DFT results

pyrite-type PtSb2 in Pa-3 by r²SCAN → unit cell volume (12 atoms) 274.8 Å³, volume per atom 22.90 Å³
In3Sn in Pmmn by GGA-PBEsol → unit cell volume (8 atoms) 208.0 Å³
hafnium nitride Hf5N4 in R-3m by PET-MAD-S 1.6 (machine-learned potential) → unit cell volume (hexagonal axes, 27 atoms) 348.1 Å³, volume per atom 12.89 Å³
CoRu2Cu in P4/mmm by GGA-PBEsol → unit cell volume (Z = 1) 48.53 Å³
tungsten molybdenum selenide W2MoSe6 in P-6m2 by r2SCAN+rVV10 → unit cell volume (Z = 1) 192.3 Å³, volume per atom 21.37 Å³
strontium technetium oxide Sr3Tc4O12 in R-3m by r²SCAN → unit cell volume (hexagonal axes, Z = 3) 713.6 Å³, volume per atom 12.52 Å³
NaBaB3O6 in C2221 by GGA-PBEsol → unit cell volume 578.2 Å³, number of atoms in the cell 44
Ti2Pd2Cu2GaAl in P-4m2 by r²SCAN → unit cell volume 113.5 Å³, number of formula units Z 1
nickel titanium nitride NiTi6N4 in Cmcm by r²SCAN → unit cell volume 480.5 Å³, number of atoms in the cell 44
LiMnAu2 in Fm-3m by WC → unit cell volume (Z = 4) 245.8 Å³
Ge2Te in P-3m1 by r2SCAN+rVV10 → unit cell volume (Z = 3) 236.8 Å³
Co-Ru-Be compound Co3RuBe4 in Fmm2 by r²SCAN → unit cell volume 300.8 Å³, number of atoms in the cell 32